Calculated properties

Mg9CdZn10O20 (Pm) / G0W0@r2SCAN / calculated band gap by G0W0: 4.18 eV
tetragonal Ba3CaZr4O12 (#107) / G0W0@r2SCAN / calculated band gap by G0W0: 5.26 eV